DFT results

[r2SCAN, harmonic] Ti2AuBe2 (P4/mbm), element: Au: lowest Γ-point optical phonon frequency (r2SCAN, negative if imaginary) = 82 cm⁻¹, highest zone-centre mode frequency from r²SCAN, neglecting LO–TO splitting = 610 cm⁻¹, softest cell-doubling zone-boundary phonon in r2SCAN (imaginary frequencies given as negative) = -48 cm⁻¹, largest imaginary phonon frequency (r2SCAN, given as negative, 0 if none) = -48 cm⁻¹, highest r2SCAN phonon frequency = 610 cm⁻¹
[r2SCAN+rVV10, harmonic] orthorhombic BaUWO7 (Cmcm, orthorhombic): lowest Γ-point optical phonon frequency (r2SCAN, negative if imaginary) = 51 cm⁻¹, highest zone-centre mode frequency from r²SCAN, neglecting LO–TO splitting = 1003 cm⁻¹, softest cell-doubling zone-boundary phonon in r2SCAN (imaginary frequencies given as negative) = 8 cm⁻¹, largest imaginary phonon frequency (r2SCAN, given as negative, 0 if none) = 0 cm⁻¹, highest r2SCAN phonon frequency = 1025 cm⁻¹, phonon DOS centroid (r2SCAN) = 335 cm⁻¹
[r2SCAN, harmonic] tetragonal HfZnAl2 (P4/mmm, tetragonal): lowest Γ-point optical phonon frequency (r2SCAN, negative if imaginary) = 131 cm⁻¹, highest zone-centre mode frequency from r²SCAN, neglecting LO–TO splitting = 332 cm⁻¹, softest cell-doubling zone-boundary phonon in r2SCAN (imaginary frequencies given as negative) = 101 cm⁻¹, largest imaginary phonon frequency (r2SCAN, given as negative, 0 if none) = 0 cm⁻¹, highest r2SCAN phonon frequency = 360 cm⁻¹, phonon DOS centroid (r2SCAN) = 206 cm⁻¹
[r2SCAN, harmonic] Sr2HgF6 (P-62m): lowest Γ-point optical phonon frequency (r2SCAN, negative if imaginary) = 86 cm⁻¹, highest zone-centre mode frequency from r²SCAN, neglecting LO–TO splitting = 403 cm⁻¹, softest cell-doubling zone-boundary phonon in r2SCAN (imaginary frequencies given as negative) = 42 cm⁻¹, largest imaginary phonon frequency (r2SCAN, given as negative, 0 if none) = 0 cm⁻¹, highest r2SCAN phonon frequency = 414 cm⁻¹, phonon DOS centroid (r2SCAN) = 204 cm⁻¹